Simulation summary

Mg2Ga(100) (Pnma) / r²SCAN / work function Φ 3.37 eV